r²SCAN+rVV10 gives a BaI2(100) (Pnma)/MgTe(11-20) (P6_3mc) junction a work of separation (WoS) of 0.573 J/m², a d_min (film–substrate) of 2.79 Å and an interface dipole Δ of -0.235 eV.
DFT-r2SCAN gives a neutral Ni interstitial in La4Pt3Ni [Pmm2] (32-atom cell) a maximum host-atom displacement Δr_max of 0.307 Å.
DFT-r2SCAN predicts that Sr6In5Ga [Cmmm, #65] has an elastic constant C11 of 65.9 GPa, an elastic constant C12 of 3.2 GPa, an elastic constant C13 of 24.2 GPa, an elastic constant C22 of 66.9 GPa, an elastic constant C23 of 24.0 GPa and an elastic constant C33 of 45.7 GPa.
r²SCAN+rVV10 gives Mn2Ga2Se5 [P-3m1, #164] a one-dimensional rms displacement of Mn atoms at 0 K of 0.055 Å, a one-dimensional rms displacement of Ga atoms at 0 K of 0.045 Å and a one-dimensional rms displacement of Se atoms at 0 K of 0.045 Å.
r²SCAN+rVV10 gives Hf on the Sn site (Hf_Sn) in tetragonal SnO (1 in 16) a DOS near EF (about ±0.4 eV) of 0.115 states/eV per atom.
DFT (LDA) predicts that Al4B2As3Sb3 [Cm] (remark: doubtful: it includes the strain energy of another functional's geometry) has a formation energy per atom of 0.00 eV atom⁻¹.
DFT-r2SCAN gives La4GeBi [P2_1/m, #11] a DOS at the Fermi level (SOC included) of 0.73 per eV per atom.
r²SCAN+rVV10 gives TiSnO4 [P-42_1m, #113] a computed direct band gap of 2.24 eV.
mBEEF gives chromatite (CaCrO4) (remark: doubtful: it includes the strain energy of another functional's geometry) a formation energy per atom of -2.50 eV atom⁻¹. In the lab, it shows a formation enthalpy of -1379 kJ/mol (298.15 K).
r²SCAN+U predicts that Bi4Fe2O9 [P-42_1c, #114] has a formation energy per atom of -1.36 eV atom⁻¹.
DD-RSH-CAM gives a Ba antisite on the Cd site (Ba_Cd) in Ba3CdTa2O9 [P-3m1, #164] a transition level (+2/0) above Ev of 2.10 eV and a transition level (+2/0) below Ec of 4.19 eV.
DFT-r2SCAN gives MgSe [R3m] (remark: without LO-TO splitting) a highest-frequency Γ mode without LO–TO splitting of 318 cm^-1.
r²SCAN+U gives ScIn2VO6 [R3, #146] (at 300 K) a cubic-to-harmonic force ratio in percent at classical thermal displacements of 16, a percentage of the inverse lifetime of heat-carrying phonons due to four-phonon collisions of 3 and a coherences' conductivity κC as a percentage of total lattice thermal conductivity of 8.
MACE-MPA-0 (machine-learned potential) predicts that MoNiGa [I4mm] (on the lattice of TaNiGa) has a minimum optical phonon frequency ω_min at the Γ point (imaginary modes negative) of 95.39 cm^-1.
DFT-r2SCAN predicts that RbSO2F [P2_1/m, #11] has an E above hull of 53 meV/atom, a cohesive energy Ec of 3.97 eV atom⁻¹ and a crystallographic density Dx of 2.92 g/cm3.
r²SCAN+rVV10 predicts that a MgAl2O4(100) (Fd-3m)/MgGeAs2(100) (I-42d) junction has a d_min (film–substrate) of 1.90 Å.